Computed values

crystal	symmetry	functional	reflectance (450 nm) [%]	reflectance (550 nm) [%]	reflectance (633 nm) [%]	reflectance (650 nm) [%]
orthorhombic Al$_9$Ir$_3$Sr$_2$	Cmcm, No. 63	r2SCAN	46	42	41	41
Hf3CPN	P-3m1	r2SCAN	42	52	64	66
hexagonal AuMg$_3$	P6$_3$cm, No. 185	r2SCAN	72	72	70	70
tetragonal AuMoPd	I4mm, No. 107	r2SCAN	57	55	65	66